First-principles data

K2ThBr6 (space group P21/c) was studied in r2SCAN+rVV10, where its mean Bader charge (K) equals 0.86 e, its mean Bader charge (Th) equals 2.44 e and its mean Bader charge (Br) equals -0.69 e. orthorhombic Al1 Pd1 Sr1 (space group Pnma, orthorhombic) was studied in r2SCAN, where its mean Bader charge (Sr) equals 1.30 e, its mean Bader charge (Pd) equals -2.09 e and its mean Bader charge (Al) equals 0.79 e. Within r2SCAN+rVV10, triclinic F12 P2 Ra1 (space group P1, triclinic) is found to have a mean Bader charge (Ra) of 1.83 e, a mean Bader charge (P) of 3.99 e and a mean Bader charge (F) of -0.82 e. CrRh3Pt2 (space group Cmmm) was studied in r2SCAN, where its mean Bader charge (Cr) equals 0.99 e, its mean Bader charge (Rh) equals -0.12 e and its mean Bader charge (Pt) equals -0.31 e.